Simulation summary

Q: What does r2SCAN+rVV10 give for Bi2TeSeS (space group R3m)?
A: The unit cell volume (hexagonal axes) is 447.8 Å³ and the number of atoms in the cell is 15.

Q: What does MACE-MPA-0 (machine-learned potential) give for Hf2Zr2TiSe10 (space group R3m)?
A: The unit cell volume (hexagonal axes) is 973.6 Å³ and the number of formula units Z is 3.

Q: What does DFT (PBE) give for LiCu (space group Pm-3m)?
A: The unit cell volume is 25.71 Å³ and the number of atoms in the cell is 2.

Q: What does PET-OMat-S (machine-learned potential) give for CsVN2 (space group Fd-3m)?
A: The unit cell volume (Z = 8) is 592.6 Å³.

Task: estimate the optB88-vdW result for alpha-SnS.
Answer: unit cell volume 202.8 Å³ and number of formula units Z 4

Task: estimate the r2SCAN meta-GGA result for FeInO3 (space group R32).
Answer: unit cell volume (hexagonal axes, Z = 6) 342.0 Å³

Task: estimate the DFT (PBE) result for Hg2SeS (space group P-4m2).
Answer: unit cell volume 115.5 Å³ and number of formula units Z 1

Q: What does r2SCAN meta-GGA give for Li3CrO4 (space group Pmn21)?
A: The unit cell volume (Z = 2) is 166.1 Å³ and the volume per atom is 10.38 Å³.

Task: estimate the DFT (PBEsol) result for Hg2Sn2STe3 (space group Pmmm).
Answer: unit cell volume 216.7 Å³, number of atoms in the cell 8 and volume per atom 27.09 Å³

Task: estimate the PET-OMAD-S (machine-learned potential) result for SrCaAuAg (space group Amm2).
Answer: unit cell volume 216.7 Å³ and number of formula units Z 2

Task: estimate the r2SCAN+U result for ZnF2 (space group I-42d).
Answer: unit cell volume (12 atoms) 281.4 Å³

Task: estimate the EAM (force field) result for NiAu5Pd2 (space group C222).
Answer: unit cell volume 252.1 Å³ and number of atoms in the cell 16